First-principles data

Compound & Symmetry & Theory & Square-wire resistivity ρ (w = 8 nm, T = 300 K) [uOhm cm] \\
\hline
Ti2AlC MAX phase & P63/mmc & DFT (PBEsol) & 16.8 \\